Compound & Symmetry & Functional & Result \\
\hline
molybdenum oxide MoO$_{3}$ & R3c & r2SCAN & shear modulus 25.5 GPa; Young's modulus 61.2 GPa \\
Sc-Ru-Al compound Sc$_{2}$RuAl$_{3}$ & R-3m & r2SCAN & shear modulus 78.3 GPa; Young's modulus 193 GPa; Poisson ratio 0.23; density 4.40 g/cm³; hydrostatic bulk modulus 121 GPa; universal anisotropy index 0.19 \\
yttrium ruthenium gallium carbide Y$_{2}$Ru$_{2}$Ga$_{2}$C & C2/m & r2SCAN & shear modulus 54.3 GPa; Young's modulus 141 GPa; Poisson ratio 0.29; density 7.11 g/cm³; hydrostatic bulk modulus 113 GPa; universal anisotropy index 0.73 \\
V-Mn-Co-Ir compound VMnCoIr & Pmmm & r2SCAN & shear modulus 105 GPa; Young's modulus 272 GPa; Poisson ratio 0.29; density 11.3 g/cm³; hydrostatic bulk modulus 218 GPa; universal anisotropy index 1.0 \\
Ta-Nb-Mn-Sn compound TaNb$_{7}$Mn$_{16}$Sn$_{8}$ & Pmm2 & r2SCAN & shear modulus 60 GPa; Young's modulus 147 GPa \\
indium zirconium sulfide InZr$_{2}$S$_{4}$ & P2/m & r2SCAN+rVV10 & shear modulus 20 GPa; Young's modulus 52 GPa \\
Ba4SrH4(CN2)3 & P4/mbm & r2SCAN & shear modulus 26 GPa; Young's modulus 66 GPa \\
strontium platinum aluminum germanide Sr$_{2}$Pt$_{4}$Al$_{3}$Ge & P-4m2 & r2SCAN & shear modulus 22.3 GPa; Young's modulus 62.6 GPa; Poisson ratio 0.40; density 9.36 g/cm³; hydrostatic bulk modulus 107 GPa; universal anisotropy index 6.3 \\
Sr-Au-Ga compound Sr$_{2}$AuGa & Amm2 & r2SCAN & shear modulus 12.4 GPa; Young's modulus 33.2 GPa; Poisson ratio 0.34; density 6.04 g/cm³; hydrostatic bulk modulus 34.5 GPa; universal anisotropy index 1.2 \\
La-Zn-Ga compound La$_{3}$Zn$_{4}$Ga$_{4}$ & Immm & r2SCAN & shear modulus 43.2 GPa; Young's modulus 108 GPa; Poisson ratio 0.25; density 6.61 g/cm³; hydrostatic bulk modulus 71.9 GPa; universal anisotropy index 0.17 \\
Y2Zn16Al & R3m & r2SCAN & shear modulus 67 GPa; Young's modulus 162 GPa \\
PdSb3 & Im-3 & r2SCAN+rVV10 & shear modulus 30.2 GPa; Young's modulus 80.4 GPa; Poisson ratio 0.33; density 7.40 g/cm³; hydrostatic bulk modulus 80.0 GPa; universal anisotropy index 0.32 \\
Cu$_2$HgSeSnTe$_3$ & #8 & r2SCAN+rVV10 & shear modulus 20.3 GPa; Young's modulus 54.0 GPa; Poisson ratio 0.33; density 6.66 g/cm³; hydrostatic bulk modulus 54.3 GPa; universal anisotropy index 0.86 \\
pyrochlore Nd$_{2}$Ru$_{2}$O$_{7}$ & - & r2SCAN & shear modulus 86.0 GPa; Young's modulus 226 GPa; Poisson ratio 0.31; density 7.16 g/cm³; hydrostatic bulk modulus 201 GPa; universal anisotropy index 0.02 \\
copper lead tin antimonide Cu$_{27}$Pb$_{2}$Sn$_{24}$Sb$_{4}$ & R-3m & r2SCAN & shear modulus 35 GPa; Young's modulus 91 GPa \\
SrSn$_{4}$(PO$_{4}$)$_{6}$ & R-3 & r2SCAN & shear modulus 51.3 GPa; Young's modulus 124 GPa; Poisson ratio 0.20; density 4.02 g/cm³; hydrostatic bulk modulus 65.3 GPa; universal anisotropy index 0.58 \\